DFT results

[HSE06 with r2SCAN's spin-orbit shift] 1L-Ca(OH)2/1L-GaSe: calculated lower sheet's gap = 2.98 eV, calculated upper sheet's gap = 5.13 eV
[HSE06 with r2SCAN's spin-orbit shift] 1L-Bi2Te2Se/1L-BiBrTe: calculated lower sheet's gap = 1.41 eV
[HSE06 with r2SCAN's spin-orbit shift] 1L-SnSe2/1L-ZrNCl: calculated lower sheet's gap = 2.881 eV, calculated upper sheet's gap = 1.452 eV
[HSE06 with r2SCAN's spin-orbit shift] 1L-CaFI/1L-WSe2: calculated lower sheet's gap = 1.72 eV, calculated upper sheet's gap = 5.25 eV
[HSE06 with r2SCAN's spin-orbit shift] 1L-InOBr/1L-WTeSe: calculated lower sheet's gap = 1.49 eV, calculated upper sheet's gap = 3.65 eV
[HSE06 with r2SCAN's spin-orbit shift] 1L-PtSSe/1L-WSe2: calculated lower sheet's gap = 1.72 eV, calculated upper sheet's gap = 2.11 eV
[HSE06 with r2SCAN's spin-orbit shift] LaOBr on ZrSeS: calculated lower sheet's gap = 1.38 eV, calculated upper sheet's gap = 5.54 eV
[HSE06 with r2SCAN's spin-orbit shift] WSi2N4 on Mo0.25W0.75S2: calculated lower sheet's gap = 2.048 eV, calculated upper sheet's gap = 2.730 eV